Ir2Zn6Ga (C2/m, no. 12); r2SCAN; Ir 5d PDOS per atom integrated over occupied states 8.5; band center ε_5d − EF of occupied Ir states -2.85 eV; Zn 3d PDOS per atom integrated over occupied states 10; band center ε_3d − EF of occupied Zn states -7.81 eV; Ga 4s PDOS per atom integrated over occupied states 1.4; band center ε_4s − EF of occupied Ga states -7.81 eV
Cu2ZnPbS2Se2 (Fmm2, no. 42); r2SCAN; near-Fermi-level density of states (DOS, window half-width ≈ 0.2 eV) 0.279 states/eV per atom
Ba3O2S (P-3m1); r2SCAN; Pugh's ductility index (B/G) 2.06; longitudinal sound velocity 4.35 km/s; shear wave velocity 2.36 km/s; Debye sound velocity vD 2.64 km/s; TD 269 K; minimal lattice thermal conductivity (k_min) 0.60 W m⁻¹ K⁻¹
cubic copper(I) iodide (110)/AlInAs2(100) [zincblende (110)] stack; r2SCAN+rVV10; work of separation 1.03 J/m^2; shortest interfacial contact distance 2.31 Å; interfacial dipole -0.36 eV